Computed values

Lu3Ru2Pd (P4/mmm, #123) | r2SCAN | main component V_zz of the EFG tensor at Ru: 2.22 ×10²¹ V/m² | quadrupole asymmetry parameter for ruthenium: 0.00 | modulus of the ruthenium nuclear quadrupole coupling e²Qq/h: 24.7 MHz | highest nuclear quadrupole resonance frequency of ruthenium: 7.42 MHz | main component V_zz of the EFG tensor at Pd: -6.32 ×10²¹ V/m² | quadrupole asymmetry parameter for palladium: 0.00
Y2Co(SO4)2(TeO3)2 (P-1, #2) | r2SCAN+U | main component V_zz of the EFG tensor at Te: -49.1 ×10²¹ V/m² | quadrupole asymmetry parameter for tellurium: 0.16 | main component V_zz of the EFG tensor at S: 0.84 ×10²¹ V/m² | quadrupole asymmetry parameter for sulfur: 0.65 | modulus of the sulfur nuclear quadrupole coupling e²Qq/h: 1.41 MHz | highest nuclear quadrupole resonance frequency of sulfur: 0.756 MHz
PdBi (P63/mmc, #194) | r2SCAN | main component V_zz of the EFG tensor at Bi: 6.28 ×10²¹ V/m² | quadrupole asymmetry parameter for bismuth: 0.00 | modulus of the bismuth nuclear quadrupole coupling e²Qq/h: 64.1 MHz | highest nuclear quadrupole resonance frequency of bismuth: 10.7 MHz
NH4Zr2(PO4)3 (R3c) | r2SCAN | main component V_zz of the EFG tensor at N: -0.63 ×10²¹ V/m² | quadrupole asymmetry parameter for nitrogen: 0.00 | modulus of the nitrogen nuclear quadrupole coupling e²Qq/h: 0.311 MHz | highest nuclear quadrupole resonance frequency of nitrogen: 0.234 MHz | main component V_zz of the EFG tensor at P: -0.59 ×10²¹ V/m² | quadrupole asymmetry parameter for phosphorus: 0.43
Rb2GeTeSeS (C2/m, #12) | r2SCAN+rVV10 | main component V_zz of the EFG tensor at Se: 38.3 ×10²¹ V/m² | quadrupole asymmetry parameter for selenium: 0.12 | main component V_zz of the EFG tensor at S: -15.0 ×10²¹ V/m² | quadrupole asymmetry parameter for sulfur: 0.43 | modulus of the sulfur nuclear quadrupole coupling e²Qq/h: 25.1 MHz | highest nuclear quadrupole resonance frequency of sulfur: 12.9 MHz
Pd3CrS4 (P-43m, #215) | r2SCAN | main component V_zz of the EFG tensor at Cr: 0.00 ×10²¹ V/m² | main component V_zz of the EFG tensor at S: -5.15 ×10²¹ V/m² | quadrupole asymmetry parameter for sulfur: 0.00 | modulus of the sulfur nuclear quadrupole coupling e²Qq/h: 8.64 MHz | highest nuclear quadrupole resonance frequency of sulfur: 4.32 MHz
Y2ScInC (P4/mmm, #123) | r2SCAN | main component V_zz of the EFG tensor at In: -4.36 ×10²¹ V/m² | quadrupole asymmetry parameter for indium: 0.00 | modulus of the indium nuclear quadrupole coupling e²Qq/h: 81.4 MHz | highest nuclear quadrupole resonance frequency of indium: 13.6 MHz | main component V_zz of the EFG tensor at C: -0.18 ×10²¹ V/m² | quadrupole asymmetry parameter for carbon: 0.00
double perovskite Sr2ZnWO6 (P21/c, #14) | r2SCAN | main component V_zz of the EFG tensor at Sr: -3.33 ×10²¹ V/m² | quadrupole asymmetry parameter for strontium: 0.56 | modulus of the strontium nuclear quadrupole coupling e²Qq/h: 24.5 MHz | highest nuclear quadrupole resonance frequency of strontium: 3.98 MHz | main component V_zz of the EFG tensor at Zn: 0.34 ×10²¹ V/m² | quadrupole asymmetry parameter for zinc: 0.18
ordered Hf0.25Ti0.75Mn (P4/mmm, #123) | r2SCAN | main component V_zz of the EFG tensor at Hf: -7.29 ×10²¹ V/m² | quadrupole asymmetry parameter for hafnium: 0.00 | modulus of the hafnium nuclear quadrupole coupling e²Qq/h: 594 MHz | highest nuclear quadrupole resonance frequency of hafnium: 127 MHz | main component V_zz of the EFG tensor at Mn: -0.45 ×10²¹ V/m² | quadrupole asymmetry parameter for manganese: 0.47
Ag3NpI2Br6 (C2/m, #12) | r2SCAN+U | main component V_zz of the EFG tensor at I: -47.2 ×10²¹ V/m² | quadrupole asymmetry parameter for iodine: 0.42 | modulus of the iodine nuclear quadrupole coupling e²Qq/h: 785 MHz | highest nuclear quadrupole resonance frequency of iodine: 228 MHz
Au2BiP2 (C2/m, #12) | r2SCAN | main component V_zz of the EFG tensor at Bi: -37.9 ×10²¹ V/m² | quadrupole asymmetry parameter for bismuth: 0.70 | modulus of the bismuth nuclear quadrupole coupling e²Qq/h: 387 MHz | highest nuclear quadrupole resonance frequency of bismuth: 61.8 MHz | main component V_zz of the EFG tensor at P: 5.01 ×10²¹ V/m² | quadrupole asymmetry parameter for phosphorus: 0.96
La8RuRhIr2 (P2/m, #10) | r2SCAN | main component V_zz of the EFG tensor at Ru: 3.99 ×10²¹ V/m² | quadrupole asymmetry parameter for ruthenium: 0.63 | modulus of the ruthenium nuclear quadrupole coupling e²Qq/h: 44.4 MHz | highest nuclear quadrupole resonance frequency of ruthenium: 12.5 MHz | main component V_zz of the EFG tensor at Rh: 5.32 ×10²¹ V/m² | quadrupole asymmetry parameter for rhodium: 0.27
Sr12Ag5In (Immm, #71) | r2SCAN | main component V_zz of the EFG tensor at In: -6.56 ×10²¹ V/m² | quadrupole asymmetry parameter for indium: 0.71 | modulus of the indium nuclear quadrupole coupling e²Qq/h: 122 MHz | highest nuclear quadrupole resonance frequency of indium: 19.6 MHz
TlCuScBr6 (C2, #5) | r2SCAN+U+rVV10 | main component V_zz of the EFG tensor at Sc: -1.65 ×10²¹ V/m² | quadrupole asymmetry parameter for scandium: 0.58 | modulus of the scandium nuclear quadrupole coupling e²Qq/h: 8.77 MHz | highest nuclear quadrupole resonance frequency of scandium: 1.81 MHz
Pd7InBi2Te2 (I4/mmm) | r2SCAN | main component V_zz of the EFG tensor at In: -0.31 ×10²¹ V/m² | quadrupole asymmetry parameter for indium: 0.00 | modulus of the indium nuclear quadrupole coupling e²Qq/h: 5.76 MHz | highest nuclear quadrupole resonance frequency of indium: 0.960 MHz | main component V_zz of the EFG tensor at Bi: -47.9 ×10²¹ V/m² | quadrupole asymmetry parameter for bismuth: 0.00
LiCe5Te8 (C2, #5) | r2SCAN+rVV10 | main component V_zz of the EFG tensor at Li: 0.056 ×10²¹ V/m² | quadrupole asymmetry parameter for lithium: 0.62 | modulus of the lithium nuclear quadrupole coupling e²Qq/h: 0.054 MHz | highest nuclear quadrupole resonance frequency of lithium: 0.029 MHz
CaLaPdAu (Amm2) | r2SCAN | main component V_zz of the EFG tensor at Ca: -0.93 ×10²¹ V/m² | quadrupole asymmetry parameter for calcium: 0.06 | modulus of the calcium nuclear quadrupole coupling e²Qq/h: 0.921 MHz | highest nuclear quadrupole resonance frequency of calcium: 0.197 MHz | quadrupole asymmetry parameter for lanthanum: 0.06
pyrochlore-type PbTcO3 | r2SCAN | main component V_zz of the EFG tensor at O: 3.99 ×10²¹ V/m² | quadrupole asymmetry parameter for oxygen: 0.36 | modulus of the oxygen nuclear quadrupole coupling e²Qq/h: 2.47 MHz | highest nuclear quadrupole resonance frequency of oxygen: 0.722 MHz
Hf2MoSb (P4/mmm, #123) | r2SCAN | main component V_zz of the EFG tensor at Hf: -9.70 ×10²¹ V/m² | quadrupole asymmetry parameter for hafnium: 0.00 | modulus of the hafnium nuclear quadrupole coupling e²Qq/h: 790 MHz | highest nuclear quadrupole resonance frequency of hafnium: 169 MHz | main component V_zz of the EFG tensor at Mo: 12.3 ×10²¹ V/m² | quadrupole asymmetry parameter for molybdenum: 0.00
RbSrHgBr5 (C2/c, #15) | r2SCAN+rVV10 | main component V_zz of the EFG tensor at Rb: 3.65 ×10²¹ V/m² | quadrupole asymmetry parameter for rubidium: 0.17 | modulus of the rubidium nuclear quadrupole coupling e²Qq/h: 11.8 MHz | highest nuclear quadrupole resonance frequency of rubidium: 5.93 MHz | main component V_zz of the EFG tensor at Sr: -5.52 ×10²¹ V/m² | quadrupole asymmetry parameter for strontium: 0.03
Mg3Rh3Si8 (F-43m, #216) | r2SCAN | main component V_zz of the EFG tensor at Rh: -1.93 ×10²¹ V/m² | quadrupole asymmetry parameter for rhodium: 0.30
Sc3Mg2Cu (P4/mmm, #123) | r2SCAN | main component V_zz of the EFG tensor at Mg: -0.77 ×10²¹ V/m² | quadrupole asymmetry parameter for magnesium: 0.00 | modulus of the magnesium nuclear quadrupole coupling e²Qq/h: 3.69 MHz | highest nuclear quadrupole resonance frequency of magnesium: 1.11 MHz | main component V_zz of the EFG tensor at Cu: 0.50 ×10²¹ V/m² | quadrupole asymmetry parameter for copper: 0.00
Na2InAcF8 (P2/m, #10) | r2SCAN | main component V_zz of the EFG tensor at Na: 0.61 ×10²¹ V/m² | quadrupole asymmetry parameter for sodium: 0.63 | modulus of the sodium nuclear quadrupole coupling e²Qq/h: 1.53 MHz | highest nuclear quadrupole resonance frequency of sodium: 0.814 MHz | main component V_zz of the EFG tensor at In: 12.2 ×10²¹ V/m² | quadrupole asymmetry parameter for indium: 0.47
Na2AgHgCl5 (Cmc21, #36) | r2SCAN+rVV10 | main component V_zz of the EFG tensor at Ag: -7.43 ×10²¹ V/m² | quadrupole asymmetry parameter for silver: 0.62